Computed values

Bi substituting for Ge or Si at the Si$_{0.75}$Ge$_{0.25}$/Si(110) heterointerface, incorporated dose: 1.19x10^14 at/cm2; r2SCAN (remark: the alloy is an ordered stand-in); dopant segregation energy (interface minus Si bulk) -0.02 eV; interfacial segregation energy relative to bulk Si$_{0.75}$Ge$_{0.25}$ -0.01 eV; partitioning energy (bulk Si$_{0.75}$Ge$_{0.25}$ minus bulk Si) -0.01 eV
(100)-oriented PtGe$_{2}$ contact on (001)-oriented germanium, with gallium substituted for germanium at the interface, incorporated dose: 1.55x10^14 at/cm2; r2SCAN (remark: the contact is strongly strained; an idealized interface; this method failed its lab check); dopant segregation energy (interface minus Ge bulk) -0.59 eV; interfacial segregation energy relative to bulk PtGe$_{2}$ -0.16 eV; partitioning energy (bulk PtGe$_{2}$ minus bulk Ge) -0.43 eV
Ge in place of Si at the interface of CoSi2(111) on Si(111), type B, 0.65×10¹⁴ per cm²; r2SCAN (remark: the contact is strongly strained; an idealized interface; this method failed its lab check); dopant segregation energy (interface minus Si bulk) -0.05 eV; interfacial segregation energy relative to bulk CoSi$_{2}$ -0.69 eV
H as an interstitial at the interface of CoSi2(001) on Si(001), sevenfold, 0.84×10¹⁴ per cm²; r2SCAN (remark: the contact is strongly strained; an idealized interface; this method failed its lab check); dopant segregation energy (interface minus Si bulk) -1.88 eV; interfacial segregation energy relative to bulk CoSi$_{2}$ -0.93 eV
H interstitial at the Pd(001)/GaN(0001) interface, incorporated dose: 0.71x10^14 at/cm2; r2SCAN (remark: the reference site may not be converged; an idealized interface; this method failed its lab check on Si and Ge); interfacial segregation energy relative to bulk GaN -2.17 eV; dopant segregation energy (interface minus Pd bulk) -0.13 eV
B substituting for Ge or Si at the Si$_{0.5}$Ge$_{0.5}$/Si(110) heterointerface, incorporated dose: 1.19x10^14 at/cm2; r2SCAN (remark: the alloy is an ordered stand-in); dopant segregation energy (interface minus Si bulk) -0.22 eV; interfacial segregation energy relative to bulk Si$_{0.5}$Ge$_{0.5}$ 0.08 eV; partitioning energy (bulk Si$_{0.5}$Ge$_{0.5}$ minus bulk Si) -0.29 eV
Cd in place of Al or Ga at the interface of AlAs on GaAs(001), 1.56×10¹⁴ per cm²; HSE06; interfacial segregation energy relative to bulk GaAs 0.03 eV; interfacial segregation energy relative to bulk AlAs -0.07 eV; site-energy difference ΔE (AlAs interior − GaAs interior) 0.10 eV
substitutional W on the Ti site at the C49-TiSi$_{2}$(010)/Si(001) interface, incorporated dose: 1.69x10^14 at/cm2; r2SCAN (remark: the contact is strongly strained; an idealized interface; this method failed its lab check); dopant energy at the interface minus that in bulk C49-TiSi$_{2}$ -0.91 eV
Sn substituting for Ge or Si at the Si$_{0.5}$Ge$_{0.5}$/Si(111) heterointerface, incorporated dose: 1.95x10^14 at/cm2; HSE06 (remark: the alloy is an ordered stand-in); dopant segregation energy (interface minus Si bulk) -0.04 eV; interfacial segregation energy relative to bulk Si$_{0.5}$Ge$_{0.5}$ -0.05 eV; partitioning energy (bulk Si$_{0.5}$Ge$_{0.5}$ minus bulk Si) 0.01 eV; band line-up shift (Si$_{0.5}$Ge$_{0.5}$ minus Si) 0.00 eV
interfacial Mg_In in TiN(001)/InP(001), incorporated dose: 1.43x10^14 at/cm2; r2SCAN (remark: a nearly equal site gives another shift; the reference site may not be converged; a lone dopant may differ; an idealized interface; this method failed its lab check on Si and Ge); interfacial segregation energy relative to bulk InP -0.63 eV
substitutional In impurity (Al or Ga site) at the AlAs/GaAs(001) interface, incorporated dose: 1.56x10^14 at/cm2; HSE06; interfacial segregation energy relative to bulk GaAs -0.05 eV; interfacial segregation energy relative to bulk AlAs 0.02 eV; site-energy difference ΔE (AlAs interior − GaAs interior) -0.07 eV; change in the band discontinuities ΔE$_{v}$ and ΔE$_{c}$ (AlAs minus GaAs) 0.01 eV
substitutional Sn impurity (Ga or In site) at the In$_{0.25}$Ga$_{0.75}$N/GaN(0001) interface, incorporated dose: 2.85x10^14 at/cm2; r2SCAN; interfacial segregation energy relative to bulk GaN -0.29 eV; interfacial segregation energy relative to bulk In$_{0.25}$Ga$_{0.75}$N -0.02 eV; site-energy difference ΔE (In$_{0.25}$Ga$_{0.75}$N interior − GaN interior) -0.26 eV
Sc in place of Al or Ga at the interface of Al0.25Ga0.75As on GaAs(001), 1.56×10¹⁴ per cm²; r2SCAN; interfacial segregation energy relative to bulk GaAs -0.06 eV; interfacial segregation energy relative to bulk Al$_{0.25}$Ga$_{0.75}$As 0.01 eV; site-energy difference ΔE (Al$_{0.25}$Ga$_{0.75}$As interior − GaAs interior) -0.07 eV; change in the band discontinuities ΔE$_{v}$ and ΔE$_{c}$ (Al$_{0.25}$Ga$_{0.75}$As minus GaAs) 0.01 eV
Sn_Ge or Sn_Si substitutional defect at the NiSi$_{0.5}$Ge$_{0.5}$(10$\bar{1}$)/Si$_{0.5}$Ge$_{0.5}$(111) interface, incorporated dose: 0.94x10^14 at/cm2; r2SCAN (remark: an idealized interface; this method failed its lab check); interfacial segregation energy relative to bulk Si$_{0.5}$Ge$_{0.5}$ -0.41 eV; interfacial segregation energy relative to bulk NiSi$_{0.5}$Ge$_{0.5}$ -0.48 eV; change in electron barrier height upon doping -0.02 eV
substitutional Be on Ge or Si sites at the Si/Si$_{0.75}$Ge$_{0.25}$(001) heterointerface, incorporated dose: 0.83x10^14 at/cm2; r2SCAN (remark: the alloy is an ordered stand-in); interfacial segregation energy relative to bulk Si$_{0.75}$Ge$_{0.25}$ 0.03 eV; dopant segregation energy (interface minus Si bulk) -0.26 eV